DFT results

## ZnCdF4 in Cmmm
PET-MAD-S 1.6+D3(BJ) (machine-learned potential) results
cell volume: 158.7 Å³
number of atoms in the cell: 12

## BaZnGa in P63/mmc
GGA-PBEsol results
cell volume V (6 atoms): 164.8 Å³
volume per atom: 27.47 Å³

## Ag8O3F in P-3m1
GGA-PBEsol results
cell volume (Z = 1): 166.1 Å³

## CuAgZn2 in Fm-3m
r²SCAN results
volume of the unit cell: 224.6 Å³
number of formula units Z: 4

## SrPO3 in I4/mmm
DFT-LDA results
volume of the unit cell (Z = 4): 212.2 Å³

## rock-salt BaSe in Fm-3m
r²SCAN results
volume of the conventional unit cell: 293.4 Å³
number of atoms in the cell: 8
volume per atom: 36.68 Å³

## ZrCo2NiSi5 in P3m1
MACE-MPA-0 (machine-learned potential) results
unit-cell volume (9 atoms): 128.3 Å³

## ZnInBiTe in R3m
PET-OMAD-S (machine-learned potential) results
unit-cell volume (hexagonal axes): 396.2 Å³
number of atoms in the cell: 12
volume per atom: 33.01 Å³

## Ge3Si7 in R3m
GGA-PBEsol results
unit cell volume (hexagonal axes): 623.0 Å³
number of formula units Z: 3

## YCuZn4 in P-6m2
GGA-PBEsol results
unit cell volume: 94.44 Å³
number of atoms in the cell: 6

## ZrTiSi4 in F222
SevenNet-0 (machine-learned potential) results
unit-cell volume: 370.2 Å³
number of formula units Z: 4

## rubidium zirconate in P-62m
r2SCAN+rVV10 results
unit cell volume (Z = 2): 200.8 Å³

## Mg2SeTe in R3m
GGA-PBEsol results
unit cell volume (hexagonal axes): 354.8 Å³
number of formula units Z: 3

## TiPt2S2Se4 in P3m1
HSE06+D3(BJ) results
volume of the conventional unit cell: 174.7 Å³
number of atoms in the cell: 9

## FeAs in P63/mmc
GGA-PBEsol results
remark: not the ground state
unit cell volume: 53.98 Å³
number of formula units Z: 2

## Mg3S2Se in R3m
HSE results
cell volume V (hexagonal axes, Z = 3): 429.7 Å³

## CsMgP in P4/nmm
r2SCAN+rVV10 results
cell volume V (Z = 2): 170.5 Å³

## PbHgS2 in R-3m
r²SCAN results
cell volume (hexagonal axes): 284.4 Å³
number of atoms in the cell: 12
volume per atom: 23.70 Å³

## Sr2Mg5Si3 in P4mm
r2SCAN+D4 results
conventional cell volume (Z = 1): 237.5 Å³

## ScIrCoSn in F-43m
SevenNet-l3i5 (machine-learned potential) results
volume of the conventional unit cell: 258.1 Å³
number of atoms in the cell: 16

## MoPtGa in Cmmm
GGA-PBEsol results
volume of the unit cell (Z = 4): 179.9 Å³

## Mn6Au2Sn in Cmcm
r²SCAN results
cell volume V (36 atoms): 582.5 Å³

## Co4HfNbSi4 in Cmmm
HSE results
volume of the unit cell: 253.4 Å³
number of atoms in the cell: 20

## Si2GeO6 in Cc
MACE-MPA-0 (machine-learned potential) results
unit cell volume: 500.9 Å³
number of formula units Z: 4

## Cd2HgS3 in P3m1
Stillinger-Weber (force field) results
unit cell volume: 149.6 Å³
number of formula units Z: 1
volume per atom: 24.93 Å³

## Cu2TiSeTe2 in Cmc2_1
GGA-PBEsol results
cell volume V (Z = 4): 489.9 Å³

## Na2NiO2 in P-3m1
GGA-PBEsol results
conventional cell volume (5 atoms): 67.95 Å³
volume per atom: 13.59 Å³

## EuHgSn in P6_3mc
r²SCAN results
unit cell volume (Z = 2): 165.9 Å³

## Hf2VPt in P4/mmm
BEEF-vdW results
cell volume V (4 atoms): 71.93 Å³

## YNiAl2 in Cmcm
r2SCAN+rVV10 results
cell volume (Z = 4): 281.1 Å³
volume per atom: 17.57 Å³

## Li2Pt(OH)6 in P-3
r2SCAN+D4 results
unit cell volume: 109.8 Å³
number of formula units Z: 1

## Ti2GaSi in P6_3/mmc
GGA-PBEsol results
unit-cell volume: 133.6 Å³
number of formula units Z: 2
volume per atom: 16.70 Å³